Computed values

## Al5P3Se3 [Pmm2, orthorhombic]
r2SCAN with spin–orbit coupling results
thermopower S (undoped, a direction, 600 K): 107 uV/K
intrinsic Seebeck coefficient along the b axis at 600 K: -1161 uV/K
intrinsic Seebeck coefficient along the b axis at 900 K: -827 uV/K
thermoelectric power of the undoped crystal parallel to the c axis at 600 K: -947 uV/K
thermoelectric power of the undoped crystal parallel to the c axis at 900 K: -727 uV/K

## Tl2HgSiSe4 [I-42m, tetragonal]
HSE06 with spin–orbit coupling results
intrinsic thermopower at 600 K: -183 uV/K
intrinsic thermopower at 900 K: -194 uV/K

## IrSbAs [P21/c, monoclinic]
r2SCAN with spin–orbit coupling results
remark: The undoped crystal's own electrons and holes change the coefficient by 10 μV/K or more up to 10¹⁸ per cm³ at 900 K, and the second set's often at heavier doping and lower temperature too. Those values hang on the gap, and on giving electrons and holes the same relaxation time. r2SCAN usually makes a gap too narrow. HSE06 gives these bands a gap of 1.22 eV
undoped thermopower at 600 K with ∇T along the direction of best electrical conduction: 410 uV/K
undoped thermopower at 900 K with ∇T along the direction of best electrical conduction: 283 uV/K
intrinsic Seebeck coefficient along the second most conductive axis at 600 K: 143 uV/K
intrinsic Seebeck coefficient along the second most conductive axis at 900 K: 145 uV/K
undoped Seebeck coefficient along the third-best conducting direction at 600 K: 35 uV/K
undoped Seebeck coefficient along the third-best conducting direction at 900 K: 18 uV/K

## stannite Cu2BeSnS4
HSE06 with spin–orbit coupling results
thermopower S (undoped, a direction, 600 K): -515 uV/K
thermopower S (undoped, a direction, 900 K): -361 uV/K
thermoelectric power of the undoped crystal parallel to the c axis at 900 K: 59 uV/K